First-principles data

At the HSE12 level, β-FeB₄O₇ (remark: doubtful) shows a computed maximum gap around the Fermi energy of 4.930 eV.